Computed values

gallium vanadate [#13] by SCAN+rVV10 => 50th-percentile optical transition energy 4.738 eV
Zn5HgSe3Te3 [#156], pressure: 1.5 GPa by r2SCAN => 50th-percentile optical transition energy 4.992 eV
BeCu2GeS4 [#42] by B3PW91 => 50th-percentile optical transition energy 7.194 eV
Ag2HgSnS2Se2 [#5] by r2SCAN (remark: doubtful) => 50th-percentile optical transition energy 3.266 eV
lead metastannate [#148] by r2SCAN+rVV10 => 50th-percentile optical transition energy 6.644 eV, energy relative to the Fd-3m phase -134.0 meV/atom
Ca2ZnWO6 [#87] by PBEsol => 50th-percentile optical transition energy 6.903 eV
MgAsP [#21] by AK13 => 50th-percentile optical transition energy 5.085 eV
Ba3As2S8 [#164] by r2SCAN => 50th-percentile optical transition energy 6.506 eV
Bi2InO4F [C2/m], +0.8% biaxial strain in the (001) plane by r2SCAN => 50th-percentile optical transition energy 6.731 eV, energy relative to the unstrained structure 0.792 meV/atom, mean in-plane stress σ∥ (positive = tensile) 1.450 GPa
HfSi3C4 [#38], Amm2-ordered by HSE06 => 50th-percentile optical transition energy 6.921 eV
Ge6SiO8 [#216] by HSE06+BSE => 50th-percentile optical transition energy 6.222 eV